Fe3GaAl2 in P4/mmm by DFT (PBEsol) → cell volume V (Z = 1) 69.29 Å³, volume per atom 11.55 Å³
Ti6C2N in P42/mnm by DFT (r2SCAN) → volume of the conventional unit cell 230.9 Å³, number of formula units Z 2